junction between GaAs and InGaP (In content 50%), (001) orientation, at the in-plane lattice constant of GaAs
functional: HSE06 + spin-orbit coupling
electron barrier from the first layer into the second: 0.175 eV
hole barrier from the first layer into the second: 0.461 eV
calculated first layer's gap: 1.304 eV
calculated second layer's gap: 1.940 eV
experimental value: the interface of GaAs with Ga0.5In0.5P: conduction band offset 0.1 eV (Ga0.5In0.5P's edge is the higher, film, random alloy, type I, approximate, high-pressure photoluminescence); the interface of In0.5Ga0.5P with GaAs: valence band offset 0.24 eV (in size, capacitance profiling)